[revTPSS] NdDyNi3P3O (P4/nmm, tetragonal) (remark: 4f moments left out): net magnetic moment = 0.00 μB/formula unit
[B1WC] CrCl2 (Cmc21) (remark: not the ground state): net magnetic moment = 4.00 μB/formula unit